Calculated properties

Compound & Symmetry & Functional & Cell volume [Å³] & Number of atoms in the cell \\
\hline
Cu$_4$OSe & P$\bar{4}$3m, no. 215 & r²SCAN+rVV10 & 102.2 & 6 \\